bulk 2H-tungsten disulphide, interstitial Fe diffusion, charge state 0, unpaired electrons: 2
functional: r²SCAN
remark: this method missed its lab check
barrier height for (0 0 1) in-plane migration: 0.71 eV

SiC, La migration by the interstitial mechanism, 4H, charge +3
functional: RPA+ on HSE06's orbitals
remark: this method missed its lab check
barrier height for (0 0 1) in-plane migration: 2.61 eV

wurtzite aluminum nitride, interstitial Ca diffusion, charge state +2
functional: RPA+ on r²SCAN's orbitals
remark: this method missed its lab check
barrier height for (0 0 1) in-plane migration: 0.77 eV

fcc aluminum, vacancy-assisted diffusion of substitutional Ta on Al sites
functional: r²SCAN
energy barrier for three-dimensional migration: 2.27 eV
max. E_TS over solute jumps: 2.27 eV
diffusion activation energy: 2.92 eV
vacancy formation energy: 0.79 eV
solute-vacancy binding energy (positive when binding is favorable): 0.14 eV

zincblende cadmium telluride, interstitial Mg diffusion, charge state +2
functional: RPA+ on r²SCAN's orbitals
remark: this method missed its lab check
migration barrier in all three dimensions: 0.63 eV

GaN (space group P63mc), S migration by the interstitial mechanism, wurtzite, charge 0
functional: HSE06
migration energy for two-dimensional diffusion in the (0 0 1) plane: 1.27 eV

Mg5Se4Te (space group I-4m2), interstitial Se diffusion, path: the easiest
functional: r²SCAN+rVV10 on a learned potential's paths
migration barrier: 0.56 eV

ZnS (space group F-43m), Cu migration by the interstitial mechanism, zinc-blende, charge +1
functional: r²SCAN
energy barrier for three-dimensional migration: 0.49 eV

hexagonal lanthana, interstitial Pd diffusion, charge state 0
functional: HSE06
migration energy for two-dimensional diffusion in the (0 0 1) plane: 0.18 eV

antiperovskite InNSc3 (space group Pm-3m), interstitial N diffusion, path: the easiest
functional: r²SCAN on a learned potential's paths
migration barrier: 2.09 eV

rhombohedral yttrium oxyfluoride, interstitial Sb diffusion, charge state -1
functional: HSE06
remark: In r2SCAN the search met a form with two or more host atoms on other elements' sites, 1.8 eV under the path's top
migration energy for two-dimensional diffusion in the (0 0 1) plane: 1.75 eV

CN2O2Sm2 (space group P-3m1), v_O migration, ion charge: -2, path: the easiest
functional: HSE06 on a learned potential's paths
migration barrier: 0.61 eV

β-gallium(III) oxide, interstitial Mo diffusion, charge state +2, unpaired electrons: 2
functional: RPA+ on HSE06's orbitals
remark: In r2SCAN a form with the displaced host atom further from the guest, or the host further rearranged, lies up to 0.3 eV below the lowest compact form; this method missed its lab check
energy barrier to migration along [0 1 0]: 1.28 eV

bixbyite indium(III) oxide, v_In migration, charge state -3
functional: RPA+ on HSE06's orbitals
remark: not checked against measurements
migration barrier for a second-nearest-neighbor hop of 3.37 Å: 2.13 eV

bixbyite scandia, interstitial Fe diffusion, charge state +1, unpaired electrons: 3
functional: HSE06
energy barrier for three-dimensional migration: 1.35 eV

chalcopyrite ZGP (space group I-42d), interstitial Zn diffusion, ion charge: 2, path: the easiest
functional: HSE06 on a learned potential's paths
migration barrier: 0.40 eV